formula & symmetry & method & energy above the convex hull [meV atom⁻¹] & E$_{coh}$ [eV per atom] & ρ$_{calc}$ [g/cm³] \\
\hline
BaPdO$_{2}$ & Cmcm & r2SCAN meta-GGA & 21 & 4.76 & 6.02 \\